Calculated properties

r²SCAN predicts that RbKZnH4 (space group Cmcm, orthorhombic) has a DOS effective mass md* of the conduction band of 0.72 m_0, an effective density of states in the conduction band at 300 K of 1.5e+19 cm⁻³, an energy separation to the next conduction band of 0.60 eV, a hole effective mass of 1.1 m_0, a DOS effective mass m*_DOS (holes) of 1.3 m_0 and an effective density of states at the valence band edge at 300 K of 3.7e+19 cm⁻³.